DFT results

## InGa2Cl7 in Pna21
r2SCAN+rVV10 results
energy above the convex hull: 0.0 meV atom⁻¹
cohesive energy per atom: 3.14 eV atom⁻¹
ρ_calc: 3.08 g/cm³

## K2ZnPu3O12 in P-1
r²SCAN results
energy above the convex hull: 89 meV atom⁻¹
cohesive energy per atom: 4.92 eV atom⁻¹
ρ_calc: 5.70 g/cm³
heat of formation with spin-orbit effects included: -2.393 eV atom⁻¹